HgAg2GeSe3S (space group Cm) was studied in r²SCAN+rVV10 shifted to the HSE06 gap, where its calculated excess of the optical onset over the energy gap equals 0.05 eV, its direct absorption onset at α = 10 μm⁻¹ equals 1.95 eV, its coefficient of direct absorption for 589 nm light equals 11 per μm and its theoretical maximum power conversion efficiency of a 0.5 μm thick solar cell from direct absorption equals 25.4 %.
Within r²SCAN+rVV10 shifted to the HSE06 gap, NpCe2Tl3S6 (space group C2/m) is found to have a calculated excess of the optical onset over the energy gap of 0.15 eV, a direct absorption onset at α = 10 μm⁻¹ of 3.16 eV, a coefficient of direct absorption for 589 nm light of 0.00 per μm and a theoretical maximum power conversion efficiency of a 0.5 μm thick solar cell from direct absorption of 10.8 %.
Sr4GeAs4 (space group P42/nmc) was studied in r²SCAN+rVV10 shifted to the HSE06 gap, where its calculated excess of the optical onset over the energy gap equals 0.63 eV, its direct absorption onset at α = 10 μm⁻¹ equals 1.94 eV, its coefficient of direct absorption for 589 nm light equals 13 per μm and its theoretical maximum power conversion efficiency of a 0.5 μm thick solar cell from direct absorption equals 14.3 %.
Within r²SCAN shifted to the HSE06 gap, MnCu6Y4S10 (space group P-1) is found to have a calculated excess of the optical onset over the energy gap of 0.17 eV, a direct absorption onset at α = 10 μm⁻¹ of 2.89 eV, a coefficient of direct absorption for 589 nm light of 0.00 per μm and a theoretical maximum power conversion efficiency of a 0.5 μm thick solar cell from direct absorption of 10.4 %.
BaCe2NiS5 (space group I4/mcm) was studied in r²SCAN shifted to the HSE06 gap, where its calculated excess of the optical onset over the energy gap equals 0.11 eV, its direct absorption onset at α = 10 μm⁻¹ equals 2.24 eV, its coefficient of direct absorption for 589 nm light equals 0.00 per μm and its theoretical maximum power conversion efficiency of a 0.5 μm thick solar cell from direct absorption equals 12.8 %.
Within r²SCAN+rVV10 shifted to the HSE06 gap, HgTl3Li3Br8 (space group R-3m) is found to have a calculated excess of the optical onset over the energy gap of 0.89 eV, a direct absorption onset at α = 10 μm⁻¹ of 4.28 eV, a coefficient of direct absorption for 589 nm light of 0.00 per μm and a theoretical maximum power conversion efficiency of a 0.5 μm thick solar cell from direct absorption of 2.3 %.
Within r²SCAN shifted to the HSE06 gap, SnAcCaN3 (space group Pmmn) is found to have a calculated excess of the optical onset over the energy gap of 0.10 eV, a direct absorption onset at α = 10 μm⁻¹ of 3.20 eV, a coefficient of direct absorption for 589 nm light of 1.3 per μm and a theoretical maximum power conversion efficiency of a 0.5 μm thick solar cell from direct absorption of 24.4 %.
C24H18Cl2N2PdS2 (space group P-1) was studied in r²SCAN+rVV10 shifted to the HSE06 gap, where its calculated excess of the optical onset over the energy gap equals 0.04 eV and its direct absorption onset at α = 10 μm⁻¹ equals 2.02 eV.
Within r²SCAN+rVV10 shifted to the HSE06 gap, Ag2TeI4 (space group I4/m) is found to have a calculated excess of the optical onset over the energy gap of 0.28 eV, a direct absorption onset at α = 10 μm⁻¹ of 2.78 eV, a coefficient of direct absorption for 589 nm light of 0.00 per μm and a theoretical maximum power conversion efficiency of a 0.5 μm thick solar cell from direct absorption of 10.3 %.
InPt2Zr2Sb (space group I-42d) was studied in r²SCAN shifted to the HSE06 gap, where its calculated excess of the optical onset over the energy gap equals 0.21 eV, its direct absorption onset at α = 10 μm⁻¹ equals 2.02 eV, its coefficient of direct absorption for 589 nm light equals 13 per μm and its theoretical maximum power conversion efficiency of a 0.5 μm thick solar cell from direct absorption equals 26.6 %.
OsK4O5 (space group C2) was studied in r²SCAN shifted to the HSE06 gap, where its calculated excess of the optical onset over the energy gap equals 0.01 eV, its direct absorption onset at α = 10 μm⁻¹ equals 4.33 eV, its coefficient of direct absorption for 589 nm light equals 0.00 per μm and its theoretical maximum power conversion efficiency of a 0.5 μm thick solar cell from direct absorption equals 9.5 %.
Tl4Sm3ErS8 (space group R-3m) was studied in r²SCAN+rVV10 shifted to the HSE06 gap (remark: 4f levels left out), where its calculated excess of the optical onset over the energy gap equals 0.95 eV, its direct absorption onset at α = 10 μm⁻¹ equals 3.75 eV, its coefficient of direct absorption for 589 nm light equals 0.00 per μm and its theoretical maximum power conversion efficiency of a 0.5 μm thick solar cell from direct absorption equals 2.9 %.
Sc2CaTe4 (space group Cmcm) was studied in r²SCAN+rVV10 shifted to the HSE06 gap, where its calculated excess of the optical onset over the energy gap equals 0.76 eV, its direct absorption onset at α = 10 μm⁻¹ equals 2.16 eV, its coefficient of direct absorption for 589 nm light equals 7.9 per μm and its theoretical maximum power conversion efficiency of a 0.5 μm thick solar cell from direct absorption equals 10.5 %.
VTiHgI6 (space group P312) was studied in r²SCAN+U+rVV10 shifted to the HSE06 gap, where its calculated excess of the optical onset over the energy gap equals 0.44 eV, its direct absorption onset at α = 10 μm⁻¹ equals 1.12 eV, its coefficient of direct absorption for 589 nm light equals 12 per μm and its theoretical maximum power conversion efficiency of a 0.5 μm thick solar cell from direct absorption equals 13.8 %.
Within r²SCAN shifted to the HSE06 gap, RuRbAsO6 (space group P312) is found to have a calculated excess of the optical onset over the energy gap of 0.01 eV, a direct absorption onset at α = 10 μm⁻¹ of 1.86 eV, a coefficient of direct absorption for 589 nm light of 17 per μm and a theoretical maximum power conversion efficiency of a 0.5 μm thick solar cell from direct absorption of 24.4 %.
AuAgBr4 (space group C2/c) was studied in r²SCAN+rVV10 shifted to the HSE06 gap, where its calculated excess of the optical onset over the energy gap equals 0.42 eV, its direct absorption onset at α = 10 μm⁻¹ equals 1.96 eV, its coefficient of direct absorption for 589 nm light equals 15 per μm and its theoretical maximum power conversion efficiency of a 0.5 μm thick solar cell from direct absorption equals 21.5 %.
Within r²SCAN+rVV10 shifted to the HSE06 gap, Hg3S2I2 (space group Imma) is found to have a calculated excess of the optical onset over the energy gap of 0.26 eV, a direct absorption onset at α = 10 μm⁻¹ of 3.44 eV, a coefficient of direct absorption for 589 nm light of 0.00 per μm and a theoretical maximum power conversion efficiency of a 0.5 μm thick solar cell from direct absorption of 8.3 %.
Pb2CdMgRb4 (space group C2/m) was studied in r²SCAN shifted to the HSE06 gap + spin-orbit coupling, where its calculated excess of the optical onset over the energy gap equals 0.41 eV, its direct absorption onset at α = 10 μm⁻¹ equals 1.11 eV, its coefficient of direct absorption for 589 nm light equals 58 per μm and its theoretical maximum power conversion efficiency of a 0.5 μm thick solar cell from direct absorption equals 0.8 %.
W8Sn5O22 (space group P63/m) was studied in r²SCAN+U shifted to the HSE06 gap, where its calculated excess of the optical onset over the energy gap equals 0.12 eV, its direct absorption onset at α = 10 μm⁻¹ equals 2.58 eV, its coefficient of direct absorption for 589 nm light equals 0.00 per μm and its theoretical maximum power conversion efficiency of a 0.5 μm thick solar cell from direct absorption equals 13.0 %.
Within r²SCAN shifted to the HSE06 gap, MgLi2TeSe4 (space group Imma) is found to have a calculated excess of the optical onset over the energy gap of 0.78 eV, a direct absorption onset at α = 10 μm⁻¹ of 1.88 eV, a coefficient of direct absorption for 589 nm light of 22 per μm and a theoretical maximum power conversion efficiency of a 0.5 μm thick solar cell from direct absorption of 11.1 %.
La2Zr2O5Te2 (space group I4/mmm) was studied in r²SCAN shifted to the HSE06 gap + spin-orbit coupling, where its calculated excess of the optical onset over the energy gap equals 0.60 eV, its direct absorption onset at α = 10 μm⁻¹ equals 3.26 eV, its coefficient of direct absorption for 589 nm light equals 1.6 per μm and its theoretical maximum power conversion efficiency of a 0.5 μm thick solar cell from direct absorption equals 15.2 %.
Within r²SCAN+rVV10 shifted to the HSE06 gap, AgBi2Se3Cl (space group P21/m) is found to have a calculated excess of the optical onset over the energy gap of 0.58 eV, a direct absorption onset at α = 10 μm⁻¹ of 1.98 eV, a coefficient of direct absorption for 589 nm light of 18 per μm and a theoretical maximum power conversion efficiency of a 0.5 μm thick solar cell from direct absorption of 16.7 %.
Within r²SCAN+rVV10 shifted to the HSE06 gap, C18H10Cl2N2O4 (space group P21/c) is found to have a calculated excess of the optical onset over the energy gap of 0.18 eV, a direct absorption onset at α = 10 μm⁻¹ of 2.57 eV, a coefficient of direct absorption for 589 nm light of 1.5 per μm and a theoretical maximum power conversion efficiency of a 0.5 μm thick solar cell from direct absorption of 19.5 %.
AlNaPo2 (space group I4/mcm) was studied in r²SCAN shifted to the HSE06 gap + spin-orbit coupling, where its calculated excess of the optical onset over the energy gap equals 0.34 eV, its direct absorption onset at α = 10 μm⁻¹ equals 2.04 eV, its coefficient of direct absorption for 589 nm light equals 15 per μm and its theoretical maximum power conversion efficiency of a 0.5 μm thick solar cell from direct absorption equals 22.4 %.